formula & symmetry & system & method & result \\
\hline
BiMnSe3 & P21/m & - & r2SCAN+rVV10 & heat capacity at constant volume (50 K) 57.5 J/(mol K); heat capacity at constant volume (100 K) 96.0 J/(mol K); heat capacity at constant volume (200 K) 116.0 J/(mol K); heat capacity at constant volume (298 K) 120.5 J/(mol K); heat capacity at constant volume (600 K) 123.5 J/(mol K); heat capacity at constant volume (1000 K) 124.5 J/(mol K) \\
pure NiSb$_3$ & - & - & r2SCAN & ΔV/V on formation from the elements -7.99 %; formation enthalpy ΔH$_f$ -50.4 kJ/mol; signed distance to the convex hull of competing phases (negative if stable) 6.0 kJ/mol; Young's modulus E 101 GPa; incompressibility 79 GPa; shear modulus 39 GPa \\
La$_3$YRh$_8$ & R3m & - & r2SCAN & convex hull distance ΔE$_{hull}$ 14 meV per atom; cohesive energy 5.68 eV/atom; electronic density of states at the Fermi level N(E$_F$) 0.42 per eV per atom; unrenormalized Sommerfeld coefficient γ$_0$ 11.8 mJ/(mol K²); theoretical density 9.99 g/cm^3 \\
MgPd$_5$Ga$_2$ & I4/mmm & - & PBEsol+DMFT & Sommerfeld coefficient γ 7.840 mJ/(mol K²) \\
Ti8OsCu2Te & C2/m & element: Cu & r2SCAN+rVV10, harmonic & upper edge divided by lower edge of the lowest-frequency gap in the r2SCAN phonon spectrum (set to 1 without a gap) 1.03; E$_{ZPE}$ (r2SCAN) 35.6 meV per atom; vibrational entropy S$_{vib}$ at 298 K (r2SCAN) 366 J/(mol K); mean vibration frequency of copper atoms with the r²SCAN meta-GGA 120 1/cm; mean force constant of Cu (r2SCAN) 63 N/m; r2SCAN rms vibrational amplitude of Cu per Cartesian direction at 0 K 0.0502 Å \\
BaNiZrS3 & Cmcm & - & r2SCAN & convex hull distance ΔE$_{hull}$ 17 meV per atom; cohesive energy 5.31 eV/atom; electronic density of states at the Fermi level N(E$_F$) 0.13 per eV per atom; unrenormalized Sommerfeld coefficient γ$_0$ 1.80 mJ/(mol K²); theoretical density 5.13 g/cm^3 \\
Zn$_2$TeO$_5$ & C2/c & - & r2SCAN & heat capacity at constant volume (50 K) 25.6 J/(mol K); heat capacity at constant volume (100 K) 65.6 J/(mol K); heat capacity at constant volume (200 K) 120.8 J/(mol K); heat capacity at constant volume (298 K) 151.2 J/(mol K); heat capacity at constant volume (600 K) 184.0 J/(mol K); heat capacity at constant volume (1000 K) 193.6 J/(mol K) \\
CeCuF$_5$ & C2/c & - & r2SCAN & convex hull distance ΔE$_{hull}$ 65 meV per atom; cohesive energy 5.00 eV/atom; electronic density of states at the Fermi level N(E$_F$) 0.86 per eV per atom; unrenormalized Sommerfeld coefficient γ$_0$ 14.14 mJ/(mol K²); theoretical density 4.47 g/cm^3 \\
Sc2RhGa2 & P4/mbm & - & r2SCAN & convex hull distance ΔE$_{hull}$ 82 meV per atom; cohesive energy 4.62 eV/atom; electronic density of states at the Fermi level N(E$_F$) 0.48 per eV per atom; unrenormalized Sommerfeld coefficient γ$_0$ 5.60 mJ/(mol K²); theoretical density 6.28 g/cm^3 \\
NbPd3Pt4 & I4/mmm & - & r2SCAN & convex hull distance ΔE$_{hull}$ 8 meV per atom; cohesive energy 5.59 eV/atom; electronic density of states at the Fermi level N(E$_F$) 0.69 per eV per atom; unrenormalized Sommerfeld coefficient γ$_0$ 12.96 mJ/(mol K²); theoretical density 16.14 g/cm^3; ΔE$_f$ with SOC -0.393 eV/atom \\
MoSe$_2$ & P2$_1$/m & - & PBEsol+DMFT & Sommerfeld coefficient γ 1.224 mJ/(mol K²) \\
Ba$_2$ZnIn$_4$Ga$_3$ & P$\bar{4}$m2 & - & r2SCAN & convex hull distance ΔE$_{hull}$ 25 meV per atom; cohesive energy 2.84 eV/atom; electronic density of states at the Fermi level N(E$_F$) 0.29 per eV per atom; unrenormalized Sommerfeld coefficient γ$_0$ 6.9 mJ/(mol K²); theoretical density 6.43 g/cm^3 \\
Cu$_2$MgSnSe$_4$ & P$\bar{4}$2m & - & r2SCAN & heat capacity at constant volume (50 K) 72.8 J/(mol K); heat capacity at constant volume (100 K) 135.2 J/(mol K); heat capacity at constant volume (200 K) 177.6 J/(mol K); heat capacity at constant volume (298 K) 188.8 J/(mol K); heat capacity at constant volume (600 K) 196.8 J/(mol K); heat capacity at constant volume (1000 K) 198.4 J/(mol K) \\
Ca$_2$Ir$_3$Ga$_9$ & C2/c & - & r2SCAN & convex hull distance ΔE$_{hull}$ 0.0 meV per atom; cohesive energy 4.28 eV/atom; electronic density of states at the Fermi level N(E$_F$) 0.33 per eV per atom; unrenormalized Sommerfeld coefficient γ$_0$ 10.9 mJ/(mol K²); theoretical density 9.08 g/cm^3; ΔE$_f$ with SOC -0.620 eV/atom \\
alpha-Li$_7$VN$_4$ & - & - & r2SCAN & phonon contribution to the entropy (T = 50 K) 2 J/(mol K); phonon contribution to the entropy (T = 100 K) 19 J/(mol K); phonon contribution to the entropy (T = 200 K) 80 J/(mol K); phonon contribution to the entropy (T = 298 K) 150 J/(mol K); phonon contribution to the entropy (T = 600 K) 318 J/(mol K); phonon contribution to the entropy (T = 1000 K) 461 J/(mol K) \\
TiAlO3 & R-3 & - & PBEsol+DMFT & Sommerfeld coefficient γ 22.910 mJ/(mol K²) \\
Y$_8$RhGa$_3$ & P6$_3$mc & - & r2SCAN & convex hull distance ΔE$_{hull}$ 8 meV per atom; cohesive energy 4.48 eV/atom; electronic density of states at the Fermi level N(E$_F$) 0.09 per eV per atom; unrenormalized Sommerfeld coefficient γ$_0$ 2.4 mJ/(mol K²); theoretical density 5.49 g/cm^3 \\
ReCo2Si & Fm-3m & on the lattice of MnCo2Si & PBEsol+DMFT & Sommerfeld coefficient γ 17.168 mJ/(mol K²) \\
CaPt$_2$Au$_3$ & P6/mmm & - & r2SCAN & convex hull distance ΔE$_{hull}$ 79 meV per atom; cohesive energy 4.39 eV/atom; electronic density of states at the Fermi level N(E$_F$) 0.31 per eV per atom; unrenormalized Sommerfeld coefficient γ$_0$ 4.44 mJ/(mol K²); theoretical density 14.41 g/cm^3; ΔE$_f$ with SOC -0.436 eV/atom \\
LaZnC & C2/m & - & a learned potential, harmonic, on a structure that the potential relaxed and DFT didn't & ω$_{upper}$/ω$_{lower}$ of the lowest phonon gap (MLIP, 1 if none) 1.25; zero-point energy from a machine-learned potential 46.7 meV per atom; S$_{vib}$ (298 K, MLIP) 99.6 J/(mol K) \\
GaPSeS$_3$ & P1 & - & r2SCAN & heat capacity at constant volume (50 K) 37.2 J/(mol K); heat capacity at constant volume (100 K) 73.2 J/(mol K); heat capacity at constant volume (200 K) 112.8 J/(mol K); heat capacity at constant volume (298 K) 129.6 J/(mol K); heat capacity at constant volume (600 K) 144.0 J/(mol K); heat capacity at constant volume (1000 K) 147.6 J/(mol K) \\
La$_3$Zn$_3$Sn$_2$ & Cmcm & - & r2SCAN & convex hull distance ΔE$_{hull}$ 82 meV per atom; cohesive energy 3.45 eV/atom; electronic density of states at the Fermi level N(E$_F$) 0.59 per eV per atom; unrenormalized Sommerfeld coefficient γ$_0$ 11.20 mJ/(mol K²); theoretical density 6.45 g/cm^3; ΔE$_f$ with SOC -0.609 eV/atom \\
V$_{11}$Co & Immm & -1.2% [001] uniaxial strain & PBEsol+DMFT & Sommerfeld coefficient γ 41.21 mJ/(mol K²) \\
In4GaSn5 & Cmmm & - & r2SCAN & convex hull distance ΔE$_{hull}$ 135 meV per atom; cohesive energy 2.74 eV/atom; electronic density of states at the Fermi level N(E$_F$) 0.50 per eV per atom; unrenormalized Sommerfeld coefficient γ$_0$ 11.9 mJ/(mol K²); theoretical density 7.17 g/cm^3; ΔE$_f$ with SOC 0.139 eV/atom \\